DFT results

Ra2CdSeO6 in Fm-3m | DFT (PBEsol) | conventional cell volume (Z = 4) 562.4 Å³
NiCu5 in Amm2 | DFT (PBEsol) | conventional cell volume (12 atoms) 133.6 Å³
GaAlP2 in P3m1 | PBE+D3(BJ) | conventional cell volume (4 atoms) 80.86 Å³
tetragonal MnMoAs in P4_2/mmc, No. 131 | PET-OMat-S (machine-learned potential) | conventional cell volume 91.82 Å³ | number of formula units Z 2
trigonal ordered Ba0.5Sr0.5O in P-3m1, No. 164 | r2SCAN meta-GGA | conventional cell volume 149.6 Å³ | number of atoms in the cell 8
monoclinic Cu2Ge3O8 in C2/m, No. 12 | HSE06 hybrid DFT (remark: not the ground state) | conventional cell volume 267.7 Å³ | number of formula units Z 2 | volume per atom 10.30 Å³
Sc3Au2Pt in P4/mmm | DFT (PBEsol) | conventional cell volume (6 atoms) 110.1 Å³ | volume per atom 18.35 Å³
monoclinic NaKSi8 in P2_1/c, No. 14 | r2SCAN+rVV10 | conventional cell volume 958.4 Å³ | number of formula units Z 4